[r2SCAN+U] Al9CrO12(BO3)2 in P1, no. 1: mean spins with what they induce (Cr) = 3 μB
[r2SCAN+U] FeAu2ScO6 in C2/c: mean spins with what they induce (Fe) = 5 μB
[r2SCAN+rVV10] AgC2S2O6F6 in P-1, no. 2: mean spins with what they induce (Ag) = 1 μB
[r2SCAN+U] NiAu2GaO6 in C2/c, no. 15: mean spins with what they induce (Ni) = 1 μB
[r2SCAN+rVV10] C18H26CuN4O4 in P-1, no. 2: mean spins with what they induce (Cu) = 1 μB
[r²SCAN] YTiAs in P4/nmm, no. 129: mean spins with what they induce (Y) = 0.46 μB, mean spins with what they induce (Ti) = 0.11 μB
[r²SCAN] CaCuMg6O8 in P4/mmm, no. 123: mean spins with what they induce (Cu) = 1 μB
[r2SCAN+U] CsSrFeF6 in Imma, no. 74: mean spins with what they induce (Fe) = 5 μB